{"compound": "MgZn₂F₆", "space_group": "No. 136", "system": "n-type carriers", "method": "r2SCAN + SOC", "maximum PF/τ at room temperature [×10¹⁰ W/(m K² s)]": 3.0, "maximum PF/τ at 600 K [×10¹⁰ W/(m K² s)]": 8.2, "maximum PF/τ at 900 K [×10¹⁰ W/(m K² s)]": 15}
{"compound": "Ag₁₅ZnSiP₁₅N₃₂", "space_group": "No. 1", "method": "r2SCANh", "average volume per atom [Å³/atom]": 10.9}
{"compound": "Ca2RuO4", "space_group": "Pbca", "system": "at 600 K", "method": "r²SCAN", "lattice thermal conductivity [W/m-K]": 3.5, "isotopically pure lattice thermal conductivity [W/m-K]": 3.5, "polycrystalline lattice thermal conductivity (100 nm grain size) [W/m-K]": 2.9, "lattice thermal diffusivity α_L [mm²/s]": 1.1, "heat capacity at constant volume (C_v) [MJ/(m³ K)]": 3.05, "anharmonic phonon linewidth as a percentage of phonon frequency (weighted by heat capacity)": 4.2}
{"compound": "ZnTeI", "space_group": "No. 12", "method": "r2SCAN+rVV10", "Zn-site V_zz [×10²¹ V/m²]": 3.52, "Zn quadrupolar asymmetry parameter η_Q": 0.70, "modulus of the zinc nuclear quadrupole coupling e²Qq/h [MHz]": 10.4, "highest-frequency Zn NQR line [MHz]": 2.89, "Te-site V_zz [×10²¹ V/m²]": 64.0, "Te quadrupolar asymmetry parameter η_Q": 0.37}
{"compound": "RbNaNpF₆", "space_group": "No. 163", "method": "r2SCAN+U", "mean Bader charge on rubidium atoms [e]": 0.93, "mean Bader charge on sodium atoms [e]": 0.91, "mean Bader charge on neptunium atoms [e]": 2.77, "mean Bader charge on fluorine atoms [e]": -0.77}
{"compound": "Ba8Ni6N7", "space_group": "C2/c", "method": "r²SCAN", "elastic constant C46 [GPa]": -1.6}
{"compound": "CsBiVCl₆", "space_group": "No. 149", "method": "r2SCAN+U+rVV10", "Cl-site V_zz [×10²¹ V/m²]": -7.92, "Cl quadrupolar asymmetry parameter η_Q": 0.76, "modulus of the chlorine nuclear quadrupole coupling e²Qq/h [MHz]": 15.6, "highest-frequency Cl NQR line [MHz]": 8.54}
{"compound": "SrAuP", "space_group": "No. 119", "method": "optPBE-vdW", "electronic DOS in a window of about ±0.4 eV centered on the Fermi energy [states/eV per atom]": 0.229}